DFT results

HISS gives a neutral In vacancy (site 1 of 2) in Zr4AuIn3 (P4/mmm) (32-atom cell) a density of electronic states g(E) within roughly 0.4 eV on either side of the Fermi level of 0.550 states/eV per atom.
TPSS gives Ge substituting for Sb in PdNiSb (F-43m) (1 in 8) a density of electronic states g(E) within roughly 0.4 eV on either side of the Fermi level of 0.667 states/eV per atom.